At the r²SCAN level, La2Rh5ZnB2 in P4/mbm shows an unsigned quadrupole coupling constant (QCC) of Zn of 6.50 MHz, a highest pure quadrupole resonance frequency of zinc of 1.95 MHz, a main component Vzz of the EFG tensor at B of 0.39 ×10²¹ V/m², a η of the EFG at B of 0.81, an unsigned quadrupole coupling constant (QCC) of B of 0.388 MHz and a highest pure quadrupole resonance frequency of boron of 0.214 MHz.
According to r²SCAN, La2CuHfS5 in Cmc2_1 has an unsigned quadrupole coupling constant (QCC) of Hf of 930 MHz and a highest pure quadrupole resonance frequency of hafnium of 199 MHz.
According to r²SCAN, La2CoAgIn in P4/mmm has an unsigned quadrupole coupling constant (QCC) of In of 680 MHz and a highest pure quadrupole resonance frequency of indium of 113 MHz.
According to r²SCAN, CePd2Ge in Pnma has an unsigned quadrupole coupling constant (QCC) of Ge of 23.7 MHz and a highest pure quadrupole resonance frequency of germanium of 3.61 MHz.
At the r2SCAN+rVV10 level, Rb6I2BrCl3 in C2/m shows an unsigned quadrupole coupling constant (QCC) of Br of 16.2 MHz and a highest pure quadrupole resonance frequency of bromine of 8.52 MHz.
At the r²SCAN level, Na7Al(CO3)2(HCO3)2F4 in P-1 shows an unsigned quadrupole coupling constant (QCC) of H of 0.129 MHz and a highest pure quadrupole resonance frequency of hydrogen of 0.104 MHz.
At the r2SCAN+U+rVV10 level, KLiCo2Cl6 in C2/c shows an unsigned quadrupole coupling constant (QCC) of Li of 0.107 MHz, a highest pure quadrupole resonance frequency of lithium of 0.060 MHz, a main component Vzz of the EFG tensor at Co of 2.00 ×10²¹ V/m², a η of the EFG at Co of 0.69, an unsigned quadrupole coupling constant (QCC) of Co of 20.3 MHz and a highest pure quadrupole resonance frequency of cobalt of 4.14 MHz.
According to r²SCAN, LuNiSi3 in Cmmm has an unsigned quadrupole coupling constant (QCC) of Ni of 7.86 MHz and a highest pure quadrupole resonance frequency of nickel of 3.93 MHz.
At the r2SCAN+rVV10 level, CaUAs2 in R-3m shows an unsigned quadrupole coupling constant (QCC) of As of 8.15 MHz and a highest pure quadrupole resonance frequency of arsenic of 4.68 MHz.
According to r²SCAN, Sr2MgCu3As4 in P-4m2 has an unsigned quadrupole coupling constant (QCC) of Mg of 0.464 MHz and a highest pure quadrupole resonance frequency of magnesium of 0.139 MHz.
According to r2SCAN+rVV10, Ba2BiInS5 in Cmc2_1 has an unsigned quadrupole coupling constant (QCC) of In of 155 MHz and a highest pure quadrupole resonance frequency of indium of 24.5 MHz.
According to r²SCAN, Cu2CdSiTe2S2 in Fmm2 has an unsigned quadrupole coupling constant (QCC) of S of 16.9 MHz and a highest pure quadrupole resonance frequency of sulfur of 8.61 MHz.